crystal  case  theory  remark  effective density of states at 300 K [×10¹⁹ per cm³]  modelled Seebeck coefficient at 1e18 per cm3 at 300 K [μV/K]  modelled highest power factor at 300 K [μW/(cm K²)]  electronic permittivity  static permittivity  highest phonon energy [meV]
rhombohedral bismuth triselenide  CB electrons  PBEsol on HSE06 bands with spin–orbit coupling  The mobility isn't shown to be converged with the carriers' mesh of wavevectors  0.19  -270  14  18.1  52.7  22